First-principles data

When CsH2I3 in P-1 is calculated with r²SCAN+rVV10, the nearest neighbours (H–I) is 1.65 Å and the nearest neighbours (Cs–I) is 3.88 Å.
We ran r2SCAN meta-GGA on rhombohedral NaCd6F12 in R-3, #148 and found that its nearest neighbours (Cd–F) is 2.24 Å and its nearest neighbours (Na–F) is 2.26 Å.
When orthorhombic Bi2MnIrO8 in Cmmm, #65 is calculated with r²SCAN+U, the nearest neighbours (Ir–O) is 1.90 Å, the nearest neighbours (Mn–O) is 1.93 Å and the nearest neighbours (Bi–O) is 2.18 Å.
When monoclinic TlSrMnI5 in C2/c, #15 is calculated with r²SCAN+U+rVV10, the nearest neighbours (Mn–I) is 2.71 Å, the nearest neighbours (Sr–I) is 3.15 Å and the nearest neighbours (Tl–I) is 3.41 Å.
When orthorhombic SrPd5Sb2 in Immm, #71 is calculated with r2SCAN meta-GGA, the nearest neighbours (Pd–Sb) is 2.58 Å and the nearest neighbours (Sr–Sb) is 3.40 Å.
We ran r2SCAN meta-GGA on tetragonal ScZr2Ru in P4mm, #99 and found that its nearest neighbours (Sc–Ru) is 2.77 Å, its nearest neighbours (Zr–Ru) is 2.80 Å and its nearest neighbours (Zr–Zr) is 3.13 Å.
We ran r2SCAN meta-GGA on tetragonal Pd9SnSb2 in P4/mmm, #123 and found that its nearest neighbours (Pd–Pd) is 2.83 Å, its nearest neighbours (Pd–Sb) is 2.83 Å and its nearest neighbours (Pd–Sn) is 2.83 Å.
When BaPt3Ge2 in C2/m is calculated with r2SCAN meta-GGA, the nearest neighbours (Pt–Ge) is 2.45 Å and the nearest neighbours (Ba–Ge) is 3.22 Å.
When triclinic Mn6O7F5 in P1, #1 is calculated with r²SCAN+U, the nearest neighbours (Mn–O) is 1.82 Å and the nearest neighbours (Mn–F) is 1.96 Å.
When SrMg2ZnGa in I4mm is calculated with r2SCAN meta-GGA, the nearest neighbours (Zn–Ga) is 2.51 Å, the nearest neighbours (Mg–Ga) is 2.80 Å and the nearest neighbours (Sr–Ga) is 3.44 Å.
When monoclinic V5Mo2 in C2/m, #12 is calculated with r2SCAN meta-GGA, the nearest neighbours (V–Mo) is 2.55 Å and the nearest neighbours (V–V) is 2.56 Å.
When cubic BaBi4Cu3O12 in Im-3, #204 is calculated with r²SCAN+U, the nearest neighbours (Cu–O) is 1.97 Å, the nearest neighbours (Bi–O) is 2.23 Å and the nearest neighbours (Ba–O) is 2.92 Å.
When orthorhombic YSc2Cu in Immm, #71 is calculated with r2SCAN meta-GGA, the nearest neighbours (Sc–Cu) is 2.77 Å and the nearest neighbours (Y–Cu) is 3.04 Å.
We ran r²SCAN+rVV10 on monoclinic K2In2Se3 in C2/m, #12 and found that its nearest neighbours (In–Se) is 2.65 Å and its nearest neighbours (K–Se) is 3.28 Å.
When monoclinic Mg5In6 in C2/m, #12 is calculated with r2SCAN meta-GGA, the nearest neighbours (Mg–In) is 3.06 Å.
When monoclinic La3Rh2Ge4 in C2/m, #12 is calculated with r2SCAN meta-GGA, the nearest neighbours (Rh–Ge) is 2.45 Å and the nearest neighbours (La–Ge) is 3.11 Å.
When tetragonal La2CoAgZn in P4/mmm, #123 is calculated with r2SCAN meta-GGA, the nearest neighbours (Co–Zn) is 2.33 Å, the nearest neighbours (La–Co) is 2.59 Å and the nearest neighbours (La–Ag) is 3.49 Å.
We ran r2SCAN meta-GGA on hexagonal TaPdCu in P-6m2, #187 and found that its nearest neighbours (Pd–Cu) is 2.50 Å and its nearest neighbours (Ta–Ta) is 2.69 Å.
When Cu3Au2Zn6 in Imm2 is calculated with r2SCAN meta-GGA, the nearest neighbours (Cu–Zn) is 2.48 Å, the nearest neighbours (Zn–Zn) is 2.53 Å and the nearest neighbours (Au–Zn) is 2.60 Å.
When La2Y2Co in C2/m is calculated with r2SCAN meta-GGA, the nearest neighbours (La–Co) is 2.69 Å and the nearest neighbours (Y–Co) is 2.70 Å.
When BiMnO3 in P21/c is calculated with r²SCAN+U, the nearest neighbours (Mn–O) is 1.91 Å.
We ran r2SCAN meta-GGA on monoclinic Sr2DyRuO6 in P21/c, #14 and found that its nearest neighbours (Ru–O) is 1.96 Å, its nearest neighbours (Dy–O) is 2.22 Å and its nearest neighbours (Sr–O) is 2.53 Å.
We ran r2SCAN meta-GGA on Ba3Lu2UO9 in P-3m1 and found that its nearest neighbours (U–O) is 2.08 Å, its nearest neighbours (Lu–O) is 2.13 Å and its nearest neighbours (Ba–O) is 2.90 Å.
We ran r²SCAN+rVV10 on AsSAt in P21/c and found that its nearest neighbours (As–S) is 2.27 Å and its nearest neighbours (As–At) is 2.76 Å.
When La2ONBr in C2/m is calculated with r2SCAN meta-GGA, the nearest neighbours (La–N) is 2.19 Å, the nearest neighbours (La–O) is 2.35 Å and the nearest neighbours (La–Br) is 3.38 Å.
When rhombohedral K6MoBr12 in R-3, #148 is calculated with r²SCAN+rVV10, the nearest neighbours (Mo–Br) is 2.48 Å and the nearest neighbours (K–Br) is 3.14 Å.
When tetragonal Mg2Rh5AlSi2 in P4/mbm, #127 is calculated with r2SCAN meta-GGA, the nearest neighbours (Rh–Si) is 2.32 Å, the nearest neighbours (Rh–Al) is 2.60 Å and the nearest neighbours (Mg–Si) is 2.70 Å.
When orthorhombic Y5RuSb2 in Pnma, #62 is calculated with r²SCAN+rVV10, the nearest neighbours (Y–Ru) is 2.75 Å and the nearest neighbours (Y–Sb) is 3.12 Å.
When cubic CuAsF6 in Fm-3m, #225 is calculated with r2SCAN meta-GGA, the nearest neighbours (As–F) is 1.78 Å and the nearest neighbours (Cu–F) is 2.11 Å.
When rhombohedral Co3PdSb12 in R-3, #148 is calculated with r2SCAN meta-GGA, the nearest neighbours (Co–Sb) is 2.51 Å and the nearest neighbours (Pd–Sb) is 2.66 Å.
When hexagonal ordered Sc1.5Al0.5N in P63/mmc, #194 is calculated with r2SCAN meta-GGA, the nearest neighbours (Sc–N) is 2.19 Å and the nearest neighbours (Sc–Al) is 3.04 Å.
When orthorhombic Y2(CO3)2(C2O4)·2H2O in Cmcm, #63 is calculated with r²SCAN+rVV10, the nearest neighbours (H–O) is 0.98 Å, the nearest neighbours (C–O) is 1.25 Å and the nearest neighbours (Y–O) is 2.33 Å.